DFT results

At the the single-layer tool (HSE06, on r2SCAN+rVV10's structure) level, rhombohedral H2O2Pb4S5Sr2 [R-3m] shows a band gap of a free layer in HSE06 of 1.09 eV.